First-principles data

rock-salt InN (Fm-3m); optB88-vdW; unit-cell volume (Z = 4): 106.0 Å³
NbMoCr2C2 (P4mm); PBEsol; unit-cell volume: 66.06 Å³; number of atoms in the cell: 6